## Hf5TiRh8In2 (space group P2/m, monoclinic)
DFT-r2SCAN results
unit cell volume: 269.3 Å³
number of formula units Z: 1

## SnGeSi8 (space group R3m, rhombohedral)
SevenNet-0 (machine-learned potential) results
volume of the conventional unit cell (hexagonal axes, 30 atoms): 655.7 Å³

## WIrPt (space group Pnma, orthorhombic)
DFT-r2SCAN results
unit cell volume: 179.9 Å³
number of atoms in the cell: 12

## ZrNi15Sb4 (space group P2/c, monoclinic)
DFT-r2SCAN results
unit cell volume: 504.0 Å³
number of formula units Z: 2
volume per atom: 12.60 Å³

## Zr2Pt2Se5Te3 (space group Pm)
rev-vdW-DF2 results
volume of the unit cell: 295.5 Å³
number of formula units Z: 1

## HfTi2Si2 (space group P4/mbm)
DFT-r2SCAN results
unit cell volume: 160.3 Å³
number of formula units Z: 2

## Cs2Pb2Cl3Br3 (space group Cm, monoclinic)
PET-OMAD-S+D3(BJ) (machine-learned potential) results
unit cell volume: 735.8 Å³
number of formula units Z: 2

## Zr2N (space group P42/mnm, tetragonal)
DFT-PBEsol results
unit-cell volume (6 atoms): 94.37 Å³
volume per atom: 15.73 Å³

## IrPd2Au3 (space group C2/m)
PET-OMAD-S (machine-learned potential) results
conventional cell volume (12 atoms): 186.9 Å³

## Ta4Nb5 (space group P-3m1, trigonal)
DFT-PBEsol results
conventional cell volume: 158.2 Å³
number of atoms in the cell: 9

## Mo2S2SeTe (space group P3m1, trigonal)
rev-vdW-DF2 results
unit cell volume: 120.6 Å³
number of formula units Z: 1

## Ti3Mo3Ge2Si (space group P-62m, hexagonal)
HSE12s results
volume of the conventional unit cell (Z = 1): 136.4 Å³

## Nb3V2W3 (space group Immm)
HISS results
volume of the conventional unit cell: 253.6 Å³
number of formula units Z: 2

## CaMg2Zn (space group Cmcm, orthorhombic)
DFT-r2SCAN results
cell volume: 386.7 Å³
number of formula units Z: 4

## GeSi4C5 (space group I-4m2, tetragonal)
PET-OMat-S+D3(BJ) (machine-learned potential) results
volume of the conventional unit cell (20 atoms): 211.4 Å³

## CsCuAu4 (space group Cmmm, orthorhombic)
DFT-r2SCAN results
volume of the unit cell: 266.0 Å³
number of formula units Z: 2

## Ag2CuIn (space group P4/mmm, tetragonal)
DFT-r2SCAN results
unit-cell volume (4 atoms): 67.63 Å³

## NbVMo2 (space group Imm2)
r²SCAN+SOC results
unit cell volume (8 atoms): 124.5 Å³

## CaPbMgTeO6 (space group P21, monoclinic)
r²SCAN+rVV10 results
unit-cell volume (20 atoms): 243.2 Å³

## Au3Ag (space group P63/mmc, hexagonal)
DFT-PBEsol results
volume of the unit cell: 135.2 Å³
number of atoms in the cell: 8

## LiZrRhGe (space group F-43m, cubic)
PET-OMAD-S (machine-learned potential) results
conventional cell volume: 237.4 Å³
number of formula units Z: 4

## Na2PtSe2 (space group Cmc21)
DFT-r2SCAN results
volume of the conventional unit cell (20 atoms): 451.6 Å³

## CsK2CuSi4 (space group Ama2, orthorhombic)
DFT-PBEsol results
unit cell volume (32 atoms): 941.4 Å³

## Si3CSn2 (space group Imm2, orthorhombic)
DFT-PBE results
unit cell volume: 254.3 Å³
number of formula units Z: 2
volume per atom: 21.19 Å³

## CrB-type manganese monoboride
DFT-HSE06 results
remark: doubtful
volume of the unit cell (Z = 4): 72.38 Å³
volume per atom: 9.047 Å³

## AuTlSe2 (space group I-4m2, tetragonal)
DFT-r2SCAN results
unit cell volume: 207.2 Å³
number of formula units Z: 2

## bismuth antimonate (BiSbO4) (space group P2/c, monoclinic)
DFT-r2SCAN results
unit-cell volume: 163.0 Å³
number of formula units Z: 2
volume per atom: 13.58 Å³

## cadmium selenite (CdSeO3) (space group Pnma, orthorhombic)
r²SCANh results
unit cell volume: 270.4 Å³
number of formula units Z: 4

## Rh5Pb3 (space group Pbam, orthorhombic)
DFT-r2SCAN results
unit cell volume (Z = 2): 274.9 Å³

## cubic ZrO2 (space group Fm-3m)
DFT-PBEsol results
volume of the unit cell: 129.1 Å³
number of formula units Z: 4

## Mg2Hf (space group I4/mmm, tetragonal)
DFT-r2SCAN results
cell volume: 130.0 Å³
number of formula units Z: 2

## Cd2SSe (space group R3m, rhombohedral)
DFT (LDA) results
cell volume (hexagonal axes): 622.4 Å³
number of formula units Z: 6